DFT results

r²SCAN gives Cs₂KZrOF₅ (#107) a unit cell volume of 401.7 Å³ and a number of atoms in the cell of 20.
GGA-PBEsol predicts that PbMg₅Se₆ (#12) has a unit cell volume of 521.8 Å³, a number of formula units Z of 2 and a volume per atom of 21.74 Å³.
GGA-PBEsol gives Ni₂CoCuIn₂ (#156) a unit-cell volume of 80.38 Å³ and a number of formula units Z of 1.
PBE+D3(BJ) predicts that MgZnSSe (#156) has a unit cell volume (4 atoms) of 90.09 Å³ and a volume per atom of 22.52 Å³.
r²SCAN predicts that BaCuAgSn₂ (#119) has a unit cell volume of 255.6 Å³ and a number of formula units Z of 2.
r²SCAN gives Ti₈C₅ (#166) a conventional cell volume (hexagonal axes) of 482.0 Å³, a number of formula units Z of 3 and a volume per atom of 12.36 Å³.
GGA-PBE gives TiTa₃NbC₅ (#44) a unit cell volume (20 atoms) of 220.9 Å³ and a volume per atom of 11.04 Å³.
SevenNet-0+D3(BJ) (machine-learned potential) gives 39R-SiC (R3m) a unit cell volume (hexagonal axes) of 800.9 Å³ and a number of atoms in the cell of 78.
GGA-PBEsol predicts that ZnHgSTe (#156) has a unit-cell volume of 106.2 Å³ and a number of formula units Z of 1.
r²SCAN gives TbTiVN₄ (#19) a cell volume of 366.5 Å³ and a number of formula units Z of 4.
GFN1-xTB (tight binding) predicts that NiSi₂ (#139) (remark: doubtful: it relaxed to a cell whose proportions differ from the given one's by over 8%) has a volume of the conventional unit cell (Z = 2) of 91.64 Å³.
r²SCAN gives Ca2Zn5Ge3 (P-4m2) a volume of the unit cell of 193.0 Å³ and a number of formula units Z of 1.
GGA-PBEsol predicts that LuScZr₂O₇ (#74) has a conventional cell volume of 538.7 Å³, a number of atoms in the cell of 44 and a volume per atom of 12.24 Å³.
r2SCAN+rVV10 predicts that Sc₆Sn₂O (#164) has a volume of the conventional unit cell (Z = 1) of 176.6 Å³.
r2SCAN+U+rVV10 gives CoTcCl₆ (#12) a volume of the unit cell (Z = 2) of 385.8 Å³ and a volume per atom of 24.11 Å³.
r2SCAN+rVV10 gives Rb₂MnHgCl₆ (#225) (remark: not the ground state) a unit cell volume of 1077 Å³ and a number of atoms in the cell of 40.
rev-vdW-DF2 gives As₂Se₃ (#166) a cell volume (hexagonal axes, 15 atoms) of 347.4 Å³.
r²SCAN predicts that orthorhombic perovskite BaTiO₃ has a conventional cell volume (10 atoms) of 131.4 Å³.
HSE06 predicts that FeI2 (P-3m1) has a volume of the conventional unit cell (Z = 1) of 108.9 Å³ and a volume per atom of 36.29 Å³.
RPBE gives TaSiC2 (P-4m2) a cell volume V of 51.00 Å³, a number of formula units Z of 1 and a volume per atom of 12.75 Å³.
GGA-PBEsol gives Ti3SnC (Pm-3m) a cell volume V of 73.89 Å³ and a number of atoms in the cell of 5.
rev-vdW-DF2 predicts that Zr₂WVN₄ (#8) has a unit cell volume of 175.5 Å³ and a number of formula units Z of 2.
r²SCAN gives spinel Ni2CoO4 (Fd-3m) a volume of the unit cell (Z = 8) of 537.0 Å³.
GGA-PBEsol predicts that VPd (P4/mmm) has a cell volume V (2 atoms) of 27.24 Å³ and a volume per atom of 13.62 Å³.